First-principles data

O1-NiO2 [P-3m1] by r2SCAN+U+rVV10 -> volume 9.6 Å³/atom